Within HSEsol, the (110) surface of CV2 (Pbcn) (3.5 Å film) (remark: doubtful: it includes the strain energy of another functional's geometry) is found to have a surface energy γ of 3.07 J m-2.

Within r²SCAN, a (0 1 0) slab of Ti₂GeO₆ (Pnnm) is found to have a surface energy γ of 1.05 J m-2.